{"compound": "Pt2CoFeO6", "space_group": "Cmmm", "method": "DFT (r2SCAN)", "remark": "another spin order may be lower", "total spin moment [μB per formula unit]": 5.0}
{"compound": "RhSc2LuC4", "space_group": "C2/m", "method": "DFT (r2SCAN)", "total spin moment [μB per formula unit]": 0.00}
{"compound": "Mg2CdTe3", "space_group": "P42/mnm", "method": "r²SCAN+rVV10", "total spin moment [μB per formula unit]": 0.00}
{"compound": "CrTaN2", "space_group": "P-6", "method": "DFT (PBE)", "remark": "another spin order may be lower", "total spin moment [μB per formula unit]": 1.20}
{"compound": "Al2Fe3Si3O12", "space_group": "Cc", "method": "r²SCAN+U", "remark": "the magnetic order is undecided", "total spin moment [μB per formula unit]": 0.00}
{"compound": "TiGeRuO6", "space_group": "P-1", "method": "DFT (r2SCAN)", "total spin moment [μB per formula unit]": 0.00}
{"compound": "Sn2Ta5Si", "space_group": "I4/mcm", "method": "r²SCAN+rVV10", "total spin moment [μB per formula unit]": 0.00}
{"compound": "LaTlOF2", "space_group": "R-3m", "method": "vdW-DF-cx", "total spin moment [μB per formula unit]": 0.00}
{"compound": "Ga9Sr2Li8", "space_group": "R-3m", "method": "DFT (r2SCAN)", "total spin moment [μB per formula unit]": 0.00}
{"compound": "W2BiO7", "space_group": "P2/c", "method": "DFT (r2SCAN)", "total spin moment [μB per formula unit]": 0.00}
{"compound": "FeCa4O5", "space_group": "R-3m", "method": "r²SCAN+U+rVV10", "total spin moment [μB per formula unit]": 0.00}
{"compound": "SiTeSe", "space_group": "C2/m", "method": "r²SCAN+rVV10", "total spin moment [μB per formula unit]": 0.00}
{"compound": "Mn2BaP2", "space_group": "I4/mmm", "method": "r²SCAN+rVV10", "total spin moment [μB per formula unit]": 0.00}
{"compound": "Cu2Cs2GeTe4", "space_group": "Ibam", "method": "DFT (r2SCAN)", "total spin moment [μB per formula unit]": 0.00}
{"compound": "AgPdH", "space_group": "R3m", "method": "DFT (r2SCAN)", "total spin moment [μB per formula unit]": 0.00}
{"compound": "Eu2H2O", "space_group": "P-3m1", "method": "DFT (r2SCAN)", "total spin moment [μB per formula unit]": 14.0}
{"compound": "PdNi", "space_group": "R-3m", "method": "revPBE", "total spin moment [μB per formula unit]": 1.02}
{"compound": "Mo2S3 (molybdenum sesquisulfide)", "space_group": "P21/m", "method": "rev-vdW-DF2", "total spin moment [μB per formula unit]": 0.00}
{"compound": "AuRbBr3", "space_group": "C2/m", "method": "DFT (r2SCAN)", "total spin moment [μB per formula unit]": 0.00}
{"compound": "Sc3LiO4", "space_group": "Pm-3m", "method": "DFT (r2SCAN)", "total spin moment [μB per formula unit]": 0.00}
{"compound": "RuLi2Br6", "space_group": "P-31m", "method": "rVV10", "remark": "other calculations of this phase find no net moment", "total spin moment [μB per formula unit]": 2.00}
{"compound": "Ni4Pd3Fe", "space_group": "I4/mmm", "method": "v2-sregTM", "remark": "another spin order may be lower", "total spin moment [μB per formula unit]": 6.71}
{"compound": "Ti2YLaO6", "space_group": "Pm", "method": "DFT (PBEsol)", "remark": "another spin order may be lower", "total spin moment [μB per formula unit]": 1.99}
{"compound": "LaTiNbO6", "space_group": "C2", "method": "DFT (PBE)", "total spin moment [μB per formula unit]": 0.00}
{"compound": "BeCd4Se5", "space_group": "I-4", "method": "DFT (r2SCAN)", "total spin moment [μB per formula unit]": 0.00}
{"compound": "TaHfN3", "space_group": "Cmcm", "method": "DFT (r2SCAN)", "total spin moment [μB per formula unit]": 0.00}
{"compound": "Th5La2LiCsSb8", "space_group": "P3m1", "method": "r²SCAN+rVV10", "total spin moment [μB per formula unit]": 0.00}
{"compound": "CrSbSe4", "space_group": "C2/m", "method": "r²SCAN+rVV10", "remark": "the magnetic order is undecided", "total spin moment [μB per formula unit]": 0.00}
{"compound": "CdSb2Se4", "space_group": "R-3m", "method": "r²SCAN+rVV10", "total spin moment [μB per formula unit]": 0.00}
{"compound": "NaCl-type plutonium monoantimonide", "method": "HSE12", "remark": "other calculations of this phase find no net moment", "total spin moment [μB per formula unit]": 5.07}
{"compound": "CsCl-type IrY", "method": "DFT (r2SCAN)", "total spin moment [μB per formula unit]": 0.00}
{"compound": "Sr2MgIn2N4", "space_group": "P21/m", "method": "DFT (r2SCAN)", "total spin moment [μB per formula unit]": 0.00}